DFT-r2SCAN run on LiO₅PTi in Pna2₁ finished: cell volume V (64 atoms) = 842.9 Å³
DFT-r2SCAN run on BaO₈P₂Si in C2/m finished: cell volume V (24 atoms) = 300.0 Å³, volume per atom = 12.50 Å³